Formula; Symmetry; Theory; Result
AgSc2Se4; Fd-3m, No. 227; r2SCAN+rVV10; "nearest-neighbour Ag–Se distance 2.57 angstrom; nearest-neighbour Sc–Se distance 2.69 angstrom"
CsPuO2(CO3); P63/mmc, No. 194; r2SCAN meta-GGA; "nearest-neighbour C–O distance 1.28 angstrom; nearest-neighbour Pu–O distance 1.80 angstrom; nearest-neighbour Cs–O distance 3.19 angstrom"
Ni5Pt4; I4/mmm, No. 139; r2SCAN meta-GGA; "nearest-neighbour Ni–Pt distance 2.51 angstrom; distance between nearest nickel atoms 2.54 angstrom"
ZrCu2P2; P-3m1; r2SCAN meta-GGA; "nearest-neighbour Cu–P distance 2.29 angstrom; nearest-neighbour Zr–P distance 2.69 angstrom"
MgScAlS4; Imma, No. 74; r2SCAN meta-GGA; "nearest-neighbour Al–S distance 2.27 angstrom; nearest-neighbour Mg–S distance 2.56 angstrom; nearest-neighbour Sc–S distance 2.56 angstrom"
Ba3Ru2OsO9; R-3m, No. 166; r2SCAN meta-GGA; "nearest-neighbour Os–O distance 1.98 angstrom; nearest-neighbour Ru–O distance 1.99 angstrom; nearest-neighbour Ba–O distance 2.90 angstrom"